{"compound": "CaTmBC2", "space_group": "I4mm", "method": "DFT-r2SCAN", "unit cell volume (Z = 2) [Å³]": 144.4, "volume per atom [Å³]": 14.44}
{"compound": "MnO2", "space_group": "I41/amd", "method": "DFT (LDA)", "remark": "not the ground state", "unit cell volume (Z = 4) [Å³]": 118.8}